Calculated properties

* CoFe2Cu2 in P2/m: MS-B86bl (remark: doubtful: it includes the strain energy of another functional's geometry) formation energy referenced to the R-3m phases of CoCu₄ and CoFe₄ -15.42 meV/atom